DFT results

- InS2Sc (No. 166), (0001) biaxial strain, ε = -1.5%: HSE06 unit-cell edge length a 3.699 Å, lattice parameter c 22.55 Å, volumetric mass density 4.174 g/cm3, avg. NN distance rNN 2.722 Å, shortest bond length from S to its first coordination sphere 2.580 Å, longest S–X distance (X = first-shell neighbor) 2.580 Å
- Mg2CdO3 (P-6m2): PBEsol (remark: without LO-TO splitting) highest phonon wavenumber at q = 0 (without LO–TO splitting) 599 cm-1
- Al2Br7K(001) (No. 14), outermost layer Al, subsurface Br: r2SCAN+rVV10 surface energy 0.19 J m-2
- AgGa5Ru4 (No. 123): r2SCAN interband contribution to ε2 at 3 eV 11, interband contribution to ε2 at 5 eV 8.1
- Pt(001) on Ta2C(0001) (anti-CdI2 structure): r2SCAN+rVV10 (remark: this method failed its lab check) work of separation W_sep 6.77 J m-2, work of adhesion (capped at twice the metal surface energy) 5.00 J m-2, Young–Dupré contact angle 0 °
- AlGa4La2Pt3 (No. 115): r2SCAN ΔHf -0.99 eV atom⁻¹
- ikunolite (Bi4S3) (No. 166): r2SCAN+rVV10 vib. free energy (50 K) 20 meV per atom, vib. free energy (100 K) 12 meV per atom, vib. free energy (200 K) -17 meV per atom, vib. free energy (298 K) -58 meV per atom, vib. free energy (600 K) -228 meV per atom, vib. free energy (1000 K) -512 meV per atom
- Bi2CaMg (No. 129): r2SCAN+rVV10 minimum magnesium–bismuth bond distance d_min 2.97 Å, shortest Bi–Bi distance 3.21 Å, minimum calcium–bismuth bond distance d_min 3.39 Å
- Br6Ca2InK (No. 146): PET-MAD-S 1.6 (machine-learned potential) mean atomic volume 35.0 A^3/atom
- HfRh2Zn (No. 225), in the unit cell of HfAu2Zn: r2SCAN electronic DOS in a window of about ±0.2 eV centered on the Fermi energy 0.317 states/eV per atom, ⟨vF⟩ 3.877 10⁵ m/s, direction-averaged Drude plasma frequency 2.746 eV, ρ × λ (directional average) 34.71 10⁻¹⁶ Ω m²
- chalcopyrite P2SnZn: PBEsol onset of the high-absorption region (α ≥ 10/μm) 1.814 eV, R(589 nm) 43.63 %, refractive index at 589 nm 4.433, extinction coefficient at 589 nm 1.393, refractive index at 193 nm 1.255, extinction coefficient at 193 nm 2.554
- Cd3MgSe6Zn2 (No. 156): HSE06 lowest zone-centre optic mode frequency (negative when imaginary) 24.51 cm-1
- Ba6Sb3O (Cmc21): r2SCAN+rVV10 shear modulus 7.7 GPa, Young modulus 20.9 GPa, Poisson coefficient 0.36, volumetric mass density 4.58 g/cm3, bulk modulus 24.7 GPa, AU 0.90
- Cl6LiPuTl (No. 163): r2SCAN+rVV10 ΔHf -1.93 eV atom⁻¹
- CoPtSe4 (No. 10): r2SCAN+rVV10 shortest bond length from Co to its first coordination sphere 2.371 Å, longest Co–X distance (X = first-shell neighbor) 2.384 Å
- Bi4O12Ti3 (No. 7): HSE06 ε_inf 5.79, refractive index 2.41, birefringence magnitude 0.079, sub-bandgap reflectance 0.170, high-frequency polarizability α∞ 35.9 Å³ per formula unit; vs experiment: Bi4O12Ti3 (phase not stated): refractive index = 2.6725 (at 589 nm)
- MoPdTi4 (No. 123): r2SCAN ε1 at 633 nm -4.8, imaginary permittivity ε″ at 633 nm 28
- CInTa3 (No. 63): r2SCAN bulk modulus B0 194 GPa
- Cu2In2SeS3 (C2), Cu vacancy, in the growth that favours it most: r2SCAN with HSE06 band edges energy of defect formation with the Fermi level at the gap centre 0.28 eV
- ordered BeSe0.5S0.5 (No. 122), P(S) defect: r2SCAN with HSE06 band edges (-1/0) CTL above the VBM 1.20 eV, (-1/0) CTL below the CBM 2.50 eV
- Al2MgRu2 (No. 127): r2SCAN optical reflectivity R at 450 nm 37 %, optical reflectivity R at 550 nm 49 %, optical reflectivity R at 633 nm 54 %, optical reflectivity R at 650 nm 54 %
- AsSc2Te (No. 194): r2SCAN plasma frequency 3.3 eV, r.m.s. band velocity at the Fermi level 0.42 ×10⁶ m/s, logarithmic average phonon frequency ω_log 21 meV, Allen–Dynes root-mean-square phonon frequency ω2 23 meV, electron-phonon coupling constant λ times mean square phonon energy 110 meV², λ-weighted median phonon energy 24 meV
- CaIrSnZn (No. 12): r2SCAN N(EF) 0.48 per eV per atom
- AsHf2Zr (No. 63): r2SCAN calculated E_gap with SO coupling 0.00 eV